First-principles data

| formula | space group | system | functional | result |
|---|---|---|---|---|
| hexagonal molybdenum ditelluride (0001)/silicon carbide (111)B (F$\bar{4}$3m) | - | - | r²SCAN+rVV10 | work of interfacial separation 0.69 J m⁻²; minimum distance across the interface d$_{min}$ 2.64 Å; dipole potential step across the interface -0.67 eV |
| CsRb$_{2}$BiO$_{4}$ | #121 | - | HSE06 | calculated E$_{g}$^dir 3.558 eV |
| Ta$_{2}$Cr$_{3}$Co | #166 | - | r2SCAN | bulk modulus K 237 GPa |
| Cd2SSe | R3m | +3% biaxial strain in the (0001) plane | MS1 | atomic volume 28 Å3/atom |
| MgCo$_{4}$P$_{2}$ | #136 | - | r2SCAN | reflectance at 450 nm 53 %; reflectance at 550 nm 56 %; reflectance at 633 nm 60 %; reflectance at 650 nm 61 % |
| Ba2PtGa7 | P-4m2 | - | r2SCAN | plasma frequency ω$_{p}$ 3.99 eV; Fermi-surface rms average of v$_{F}$ 5.35 ×10⁵ m/s; electrical resistivity times electron MFP 19.5 ×10⁻¹⁶ Ω m²; minimum plasma frequency 2.87 eV; maximum plasma frequency 4.44 eV; best-axis ρλ 15.8 ×10⁻¹⁶ Ω m² |
| HfTi$_{2}$NiPd$_{3}$As$_{4}$ | #6 | - | r2SCAN | Fermi-level DOS projected onto Hf 5d orbitals (per eV per Hf atom) 0.14; Fermi-level DOS projected onto Ti 3d orbitals (per eV per Ti atom) 0.32; Fermi-level DOS projected onto Ni 3d orbitals (per eV per Ni atom) 0.16; Fermi-level DOS projected onto Pd 4d orbitals (per eV per Pd atom) 0.065; Fermi-level DOS projected onto As 4s orbitals (per eV per As atom) 0.003; Fermi-level DOS projected onto As 4p orbitals (per eV per As atom) 0.064 |
| K2TcBrCl5 | I4mm | - | r²SCAN with spin–orbit coupling | magnetic anisotropy energy density -0.24 MJ/m³; anisotropy energy E$_{ani}$ -0.35 meV per magnetic atom |
| AlGeTe$_{3}$ | #162 | - | r²SCAN shifted to the HSE06 gap with spin–orbit coupling | index of refraction at 589 nm for light polarized perpendicular to the c-axis 4.61; refractive index n in the crystallographic c direction at λ = 589 nm 3.35 |
| Rh$_{2}$Pt$_{3}$Sn | #70 | - | r2SCAN | magnitude of the spin contribution to the rhodium magnetic moment in the presence of SOC 0.46 μB; magnitude of the spin contribution to the platinum magnetic moment in the presence of SOC 0.17 μB; total spin moment (SOC included) 1.35 μB per formula unit |
| GdGaF$_{6}$ | #148 | - | r2SCAN | average QTAIM atomic volume of Gd 15.0 Å^3; average QTAIM atomic volume of Ga 6.4 Å^3; average QTAIM atomic volume of F 16.2 Å^3 |
| V3Mo(PO4)6 | P1 | - | r²SCAN+U | number of electrons in occupied 2p states per O atom 4.9; occupied O 2p band centre relative to the VBM -4.17 eV |